Computed values

MgIn<sub>2</sub>GeN<sub>4</sub> in Pm by DFT-LDA → cell volume 109.1 Å³, number of atoms in the cell 8, volume per atom 13.64 Å³
scheelite lanthanum niobate by r²SCAN → cell volume V 339.8 Å³, number of formula units Z 4
B<sub>6</sub>As (boron subarsenide) in Cmce by r2SCAN+rVV10 → volume of the conventional unit cell 542.1 Å³, number of atoms in the cell 56
InCl (indium(I) chloride) in Cmcm by r2SCAN+rVV10 → unit-cell volume (8 atoms) 225.4 Å³
KPd<sub>4</sub>Sn<sub>2</sub> in I4/mcm by r²SCAN → unit cell volume 569.8 Å³, number of formula units Z 4
Cu<sub>2</sub>HgSiSe<sub>3</sub>S in Cm by r2SCAN+rVV10 → unit-cell volume (Z = 2) 341.3 Å³, volume per atom 21.33 Å³
YMnTlO<sub>4</sub> in P4/nmm by PBE+U → unit cell volume (14 atoms) 202.3 Å³
Ti<sub>3</sub>Mn<sub>3</sub>Sn<sub>2</sub> in P-6m2 by AM05 → volume of the unit cell 122.5 Å³, number of atoms in the cell 8
LaZr<sub>4</sub>Ru<sub>3</sub>Sn in P4/nmm by GGA-PBEsol → cell volume V 375.7 Å³, number of atoms in the cell 18
SiGe3 in Imm2 by HSE → volume of the conventional unit cell (16 atoms) 354.0 Å³
CsTaO<sub>3</sub> (cesium tantalate) in Cmcm by r²SCAN → unit cell volume 433.2 Å³, number of atoms in the cell 20, volume per atom 21.66 Å³
Mn3ZnC in Pm-3m by GGA-PBEsol → volume of the unit cell (5 atoms) 54.49 Å³